Calculated properties

Formula & Space group & Functional & Remark & Result \\
\hline
Ag$_{2}$IrWO$_{6}$ & Cmmm & r2SCAN meta-GGA & - & conventional cell volume 249.0 Å³; number of formula units Z 2; volume per atom 12.45 Å³ \\
ZrAtBr$_{3}$ & Cc & r2SCAN+rVV10 & - & conventional cell volume (Z = 4) 717.2 Å³ \\
Rb$_{2}$MnS$_{2}$ & Ibam & r2SCAN meta-GGA & - & conventional cell volume (20 atoms) 588.4 Å³ \\
AmBi & R$\bar{3}$m & DFT-LDA & - & conventional cell volume (hexagonal axes, Z = 3) 186.5 Å³; volume per atom 31.09 Å³ \\
TlGaTe$_{2}$ & I$\bar{4}$2d & r2SCAN+rVV10 & - & conventional cell volume (Z = 4) 535.0 Å³ \\
Li$_{2}$CaPt$_{3}$ & P6/mmm & r2SCAN meta-GGA & - & conventional cell volume (Z = 1) 99.60 Å³; volume per atom 16.60 Å³ \\
Pt$_{2}$Si & Pnma & SevenNet-l3i5 (machine-learned potential) & - & conventional cell volume (12 atoms) 181.3 Å³ \\
Ba$_{2}$Ag$_{5}$Ga$_{4}$ & C2/m & r2SCAN meta-GGA & - & conventional cell volume (22 atoms) 529.3 Å³; volume per atom 24.06 Å³ \\
La6Co2Ni & P-31m & r2SCAN+rVV10 & - & conventional cell volume (Z = 1) 276.1 Å³ \\
NH4FeCl3 & P1 & r2SCAN+U+rVV10 & - & conventional cell volume 252.0 Å³; number of atoms in the cell 18 \\
La3Ag2 & P4/mmm & r2SCAN meta-GGA & - & conventional cell volume (10 atoms) 299.4 Å³; volume per atom 29.94 Å³ \\
HfTi3Si2Ge2 & Pm & PET-OMAD-S (machine-learned potential) & - & conventional cell volume 125.1 Å³; number of formula units Z 1 \\
Ho$_{6}$FeBi$_{2}$ & P$\bar{6}$2m & r2SCAN+rVV10 & - & conventional cell volume 243.3 Å³; number of formula units Z 1 \\
Mg$_{6}$Pd$_{2}$Sn & Immm & r2SCAN meta-GGA & - & conventional cell volume (Z = 4) 734.0 Å³ \\
PtPd2Ni3Si3 & Amm2 & DFT (PBEsol) & - & conventional cell volume 222.4 Å³; number of formula units Z 2 \\
Mg$_{3}$Sn$_{2}$O$_{7}$ & Cmc2$_{1}$ & r2SCAN meta-GGA & - & conventional cell volume 529.4 Å³; number of formula units Z 4 \\
Ca$_{4}$Zn$_{2}$N & I4$_{1}$/amd & r2SCAN meta-GGA & - & conventional cell volume (28 atoms) 660.2 Å³ \\
BiAsS$_{3}$ & Pnma & HSE06+D3 & - & conventional cell volume 442.2 Å³; number of atoms in the cell 20 \\
SrMnO$_{3}$ & Pnma & r2SCAN+U & - & conventional cell volume 252.6 Å³; number of atoms in the cell 20 \\
LaMoN$_{3}$ & R$\bar{3}$ & r2SCAN meta-GGA & - & conventional cell volume (hexagonal axes) 416.4 Å³; number of formula units Z 6 \\
RuPt3Cu2Al2 & Fmmm & r2SCAN meta-GGA & - & conventional cell volume 432.4 Å³; number of atoms in the cell 32; volume per atom 13.51 Å³ \\
Pt$_{2}$AgCu$_{5}$ & I4/mmm & r2SCAN+SOC & - & conventional cell volume 211.2 Å³; number of formula units Z 2 \\
paradamite (HZn$_{2}$AsO$_{5}$) & - & MACE-MPA-0 (machine-learned potential) & - & conventional cell volume (18 atoms) 220.7 Å³ \\
TaW$_{4}$Ge$_{2}$Si$_{8}$ & I4/mmm & r2SCAN meta-GGA & - & conventional cell volume 417.6 Å³; number of formula units Z 2 \\
ordered Ta$_{0.5}$Nb$_{0.5}$Ga & Pm & AM05 & - & conventional cell volume (4 atoms) 64.47 Å³ \\
FeGe2SeTe2 & P3m1 & MACE-MPA-0 (machine-learned potential) & not the ground state & conventional cell volume (6 atoms) 141.2 Å³; volume per atom 23.53 Å³ \\
SmCuCd & P$\bar{6}$2m & r2SCAN meta-GGA & - & conventional cell volume (Z = 3) 193.3 Å³ \\
TiSn$_{3}$O$_{8}$ & C222 & SevenNet-l3i5 (machine-learned potential) & - & conventional cell volume (Z = 2) 326.9 Å³; volume per atom 13.62 Å³ \\
Ba$_{2}$HfTiO$_{6}$ & P4mm & r2SCAN meta-GGA & - & conventional cell volume 138.0 Å³; number of formula units Z 1 \\
Rb2SnBrCl3I2 & Fmm2 & r2SCAN meta-GGA & - & conventional cell volume (Z = 4) 1288 Å³; volume per atom 35.77 Å³ \\
CoPd4Zn & P4/mmm & DFT-LDA & - & conventional cell volume 79.43 Å³; number of formula units Z 1 \\
In2GaAlP4 & P3m1 & PBEsol+SOC & - & conventional cell volume 182.0 Å³; number of formula units Z 1 \\